DFT results

Na3Fe2O7P (P1, #1); DFT-PBE; unit cell volume 194.6 Å³; number of atoms in the cell 13
HgCd2Te3 (Pmn21, #31); DFT-r2SCAN; unit cell volume (12 atoms) 424.0 Å³; volume per atom 35.34 Å³
ZnCd2BeTe4 (R3m, #160); DFT-PBEsol; unit cell volume (hexagonal axes, Z = 3) 706.5 Å³
PuCa4Se5 (I4/mmm, #139); r²SCAN+rVV10; volume of the unit cell (20 atoms) 516.4 Å³; volume per atom 25.82 Å³